Crystal  Space group  Method  Result
rhombohedral bismuth antimonide  R3m  DFT (LDA)  volume of the conventional unit cell (hexagonal axes) 188.0 Å³; number of formula units Z 3
monoclinic CrAl7Be4O16  Pm  r2SCAN+U  unit cell volume (28 atoms) 231.0 Å³; volume per atom 8.250 Å³
tetragonal SnTiSr2O6  P4/mmm  MACE-MPA-0 (machine-learned potential)  volume of the unit cell 130.1 Å³; number of formula units Z 1
rhombohedral Ti4ZrSe8  R-3m  DFT (r2SCAN)  unit cell volume (hexagonal axes) 853.3 Å³; number of atoms in the cell 39; volume per atom 21.88 Å³
Rb2NaTl3I6  C2/m  r2SCAN+rVV10  volume of the unit cell (24 atoms) 1024 Å³; volume per atom 42.67 Å³
monoclinic Sn2S3Se  Pm  HSE06+D3  volume of the conventional unit cell 147.3 Å³; number of formula units Z 1; volume per atom 24.55 Å³
hexagonal Mo2NbN3  P6322  DFT (PBEsol)  cell volume V (12 atoms) 120.6 Å³
monoclinic W5Sc11O32  P2  r2SCAN+U  unit-cell volume (Z = 1) 557.3 Å³
orthorhombic TaNi2Si  Pnma  DFT (r2SCAN)  unit-cell volume 201.6 Å³; number of atoms in the cell 16
Pb5S2Se3  I4/mmm  rev-vdW-DF2  volume of the conventional unit cell (20 atoms) 588.7 Å³; volume per atom 29.44 Å³
tetragonal AlCuTi2  P4/mmm  DFT (PBE)  conventional cell volume (4 atoms) 61.10 Å³
triclinic Bi2MgF12  P-1  PET-MAD-S 1.6+D3(BJ) (machine-learned potential)  conventional cell volume (Z = 1) 202.8 Å³; volume per atom 13.52 Å³
orthorhombic Ti3Se  Cmcm  r2SCAN+rVV10  unit-cell volume 258.3 Å³; number of formula units Z 4
trigonal GeSn10C  P3m1  rVV10  unit cell volume (12 atoms) 395.8 Å³
LiPdSb  P63/mmc  DFT (r2SCAN)  conventional cell volume 106.7 Å³; number of atoms in the cell 6
tetragonal MnCs2F2Cl4  I4/mmm  hybrid DFT (HSE06)  cell volume V 525.2 Å³; number of formula units Z 2
NaCaTiTaO6  P21  DFT (r2SCAN)  cell volume V (Z = 2) 229.2 Å³; volume per atom 11.46 Å³
rhombohedral NiCo3AgNb  R3m  DFT (PBEsol)  cell volume V (hexagonal axes) 219.9 Å³; number of formula units Z 3
orthorhombic ordered W0.5Mo0.5N  Pmma  DFT (r2SCAN)  volume of the unit cell (8 atoms) 80.51 Å³
cubic calcium fluoride  -  DFT (PBE)  unit cell volume 166.3 Å³; number of atoms in the cell 12
tetragonal IrLaSiC  P4/nmm  LAK  cell volume 141.4 Å³; number of atoms in the cell 8; volume per atom 17.68 Å³
orthorhombic K2SeS4  P212121  HSE06+D3  cell volume V 734.4 Å³; number of formula units Z 4
monoclinic ordered Hg0.5Zn0.5SO4  Pm  PW91  unit cell volume 147.0 Å³; number of atoms in the cell 12
rhombohedral PbLiF3  R3c  DFT (PBE)  unit cell volume (hexagonal axes) 402.3 Å³; number of formula units Z 6